* Mo2FeBaO8 (C2/m, #12): r2SCAN+U energy separation between the spin-up and spin-down valence band maxima 1.51 eV, energy separation between the spin-up and spin-down conduction band minima 0.37 eV
* (11-20) Ga4CoRh2La surface (R-3m, #166), 10.4 Å thick film: SevenNet-0 (machine-learned potential) surface energy per unit area 1.19 J m-2
* Sc4TeSe (P21/m): DFT-r2SCAN density 4.82 g cm⁻³
* Mo2O3 (R-3c), double counting: following, bands: r2scan, kelvin: 600: r2SCAN+DMFT at 600 K percentage of magnetic-ion-derived states at the poorer edge of the DMFT gap E_g, reported as 0 if E_g is zero or set by a wide band 0.00 %